Simulation summary

We ran r2SCAN+rVV10 on C11H10N2O2 (space group Cc) and found that its C–H nearest-neighbor distance is 1.08 Å, its C–N nearest-neighbor distance is 1.33 Å and its C–O nearest-neighbor distance is 1.35 Å. When Ag8In2Ga3 (space group P2/m) is calculated with r2SCAN meta-GGA, the Ag–Ga nearest-neighbor distance is 2.67 Å, the minimum Ag–Ag interatomic distance is 2.83 Å and the Ag–In nearest-neighbor distance is 2.84 Å. We ran r2SCAN meta-GGA on BaPt(PO4)2 (space group C2/m) and found that its P–O nearest-neighbor distance is 1.51 Å, its Pt–O nearest-neighbor distance is 1.98 Å and its Ba–O nearest-neighbor distance is 2.77 Å. We ran r2SCAN+rVV10 on KNaThCl6 (space group P-31c) and found that its Th–Cl nearest-neighbor distance is 2.69 Å, its Na–Cl nearest-neighbor distance is 2.78 Å and its K–Cl nearest-neighbor distance is 3.10 Å. When ScTiNi4Ga2 (space group P-6m2) is calculated with r2SCAN meta-GGA, the Ni–Ga nearest-neighbor distance is 2.40 Å, the Ti–Ni nearest-neighbor distance is 2.53 Å and the Sc–Ni nearest-neighbor distance is 2.70 Å. We ran r2SCAN meta-GGA on Y2Ga (space group I4/mcm) and found that its Y–Ga nearest-neighbor distance is 3.09 Å. We ran r2SCAN meta-GGA on Ta2PtAl3 (space group P63/mmc) and found that its minimum Al–Al interatomic distance is 2.51 Å, its Pt–Al nearest-neighbor distance is 2.52 Å and its minimum Ta–Ta interatomic distance is 2.85 Å. When Y4Rh2Pd (space group R-3m) is calculated with r2SCAN meta-GGA, the Y–Rh nearest-neighbor distance is 2.94 Å and the Y–Pd nearest-neighbor distance is 2.98 Å.